Q: What does r2SCAN meta-GGA give for PtNi3Co4 (P4/mmm)?
A: The V/N is 11.4 A^3/atom.

Q: What does rMS-RPBEl give for sodium hexafluorohafnate (P-31m)?
A: The V/N is 15.0 A^3/atom.